Task: estimate the DFT-r2SCAN result for YTa3N6 in Ia-3, No. 206.
Answer: calculated energy gap 0.06 eV

Q: What does DFT-HSE06 give for K3Fe2(PO4)3 in C2/c, No. 15?
A: The calculated energy gap is 3.82 eV.

Q: What does DFT (LDA) give for Nb4WAl in C2/m, No. 12?
A: The calculated energy gap is 0.00 eV.

Q: What does r2SCAN+rVV10 give for Ba6As2ON in P2_1/c, No. 14?
A: The calculated energy gap is 0.00 eV.